Computed values

Q: What does PBEsol+SOC give for AuAgCo2Ca2Ge4 (C222, orthorhombic) (remark: not the ground state)?
A: The net moment per formula unit is 2.27 μB.

Q: What does r2SCAN give for Al3CoFe (Cmmm, orthorhombic)?
A: The net moment per formula unit is 0.00 μB.